Calculations on IrPdAl4 (C2/m) with r2SCAN meta-GGA yield a density of states within about 0.2 eV of the Fermi level of 0.208 states/eV per atom, a Drude plasma energy (mean over directions) of 4.300 eV and a resistivity times mean free path, ρλ (mean over directions) of 20.34 10⁻¹⁶ Ω m².